Task: estimate the r2SCAN+rVV10 result for CuGaTeSe [Cc].
Answer: mass-specific isochoric heat capacity at 298 K 0.280 kJ/(kg K)

Q: What does hybrid DFT (HSE06) give for LaFe12O19 [P63/mmc]?
A: The computed band gap E$_g$ is 0.98 eV.

Task: estimate the HSE06 with r2SCAN's spin-orbit shift result for CdCl2 on In2Se3-up.
Answer: computed bandgap of In$_2$Se$_3$-up 1.50 eV and computed bandgap of CdCl$_2$ 5.39 eV

Task: estimate the DFT (r2SCAN) result for the (01-12) surface of LiSr6Ca4Cr6O26 [P-3].
Answer: vacuum work function 3.70 eV

Task: estimate the r2SCAN+rVV10 result for C$_{16}$H$_{14}$O$_6$ [P-1, triclinic].
Answer: nearest-neighbour H–O distance 1.01 angstrom, nearest-neighbour C–H distance 1.08 angstrom, nearest-neighbour C–O distance 1.23 angstrom and C–C nearest-neighbor distance 1.36 angstrom

Q: What does hybrid DFT (HSE06) give for HgSbP [P3m1, trigonal]?
A: The computed band gap in the presence of spin-orbit coupling is 0.00 eV.

Q: What does DFT (r2SCAN) give for ordered Hf$_{1.5}$Zr$_{0.5}$Rh [P4/mmm, tetragonal]?
A: The CIE 1976 lightness is 81, the a* is -2, the b* value is 13 and the C* (CIELAB color) is 13.

Q: What does hybrid DFT (HSE06) give for amorphous La$_{16.1}$Si$_{14.9}$Y$_{6.8}$Ti$_{2.4}$O$_{41.2}$N$_{18.5}$ (remark: a learned potential made the glass)?
A: The computed band gap E$_g$ including band-tail states is 3.861 eV.

Q: What does DFT (r2SCAN) give for pyrite-type GeN$_2$?
A: The DOS effective mass m$_d$* of the conduction band is 2.2 m0, the conduction band effective density of states N$_c$ at room temperature is 8.2e+19 per cm³, the energy separation between the two lowest conduction bands is 1.09 eV, the hole effective mass is 0.56 m0, the effective hole mass for density of states calculations is 2.2 m0 and the effective valence band density of states (300 K) is 8.3e+19 per cm³.

Q: What does DFT (r2SCAN) give for Hf2Ni2Ir2ZnAl [P-4m2]?
A: The plasma frequency ω$_p$ is 4.88 eV, the square root of the mean-square Fermi velocity is 5.44 ×10⁵ m/s, the electrical resistivity times electron MFP is 11.5 ×10⁻¹⁶ Ω m², the smallest intraband plasma frequency is 4.84 eV, the Drude plasma energy (maximum over directions) is 4.97 eV and the ρλ along the most favorable axis is 11.2 ×10⁻¹⁶ Ω m².

Q: What does DFT (r2SCAN) give for YGeF$_7$ [P2$_1$, monoclinic]?
A: The Y phonon band center is 199 cm-1, the Ge phonon band center is 323 cm-1 and the F phonon band center is 323 cm-1.

Task: estimate the DFT (r2SCAN) result for ScTi2 [Cmcm].
Answer: volume 19.7 Å^3/atom